DFT results

With DFT (r2SCAN), we obtain for Ca2MgPt2 [Immm] a conventional cell volume of 219.8 Å³ and a number of atoms in the cell of 10. With PET-OMat-S (machine-learned potential), we obtain for K2InTlI6 [R3] a volume of the conventional unit cell (hexagonal axes, Z = 3) of 1421 Å³. Calculations on ScPtCuAu [I-4m2] with DFT (r2SCAN) yield a unit cell volume (8 atoms) of 126.1 Å³. Calculations on Ag2HgZrTe4 [I-42m] with N12 yield a unit cell volume (16 atoms) of 534.3 Å³. Calculations on SrCa2As2 [P-3m1] with DFT (PBEsol) yield a cell volume of 148.3 Å³, a number of formula units Z of 1 and a volume per atom of 29.66 Å³. With r²SCANh, we obtain for MgWN2 [P6_3/mmc] a unit cell volume (Z = 2) of 77.02 Å³. With hybrid DFT (HSE06), we obtain for magnesium metastannate (MgSnO3) [Pnma] a volume of the conventional unit cell of 218.3 Å³ and a number of formula units Z of 4. Calculations on V6CrRu [Cmmm] with DFT (r2SCAN) yield a unit cell volume (Z = 2) of 206.4 Å³. With WC, we obtain for Sn3Pb3STe5 [Cm] a unit cell volume of 751.0 Å³ and a number of atoms in the cell of 24. Calculations on K2SrCd2O4 [C2/m] with MACE-MPA-0 (machine-learned potential) yield a volume of the unit cell (18 atoms) of 357.3 Å³. With r²SCAN+rVV10, we obtain for MgCr2ZrTe5 [Pmn2_1] a cell volume (36 atoms) of 939.6 Å³. With DFT (r2SCAN), we obtain for 1T-cobalt ditelluride a conventional cell volume of 69.43 Å³ and a number of formula units Z of 1.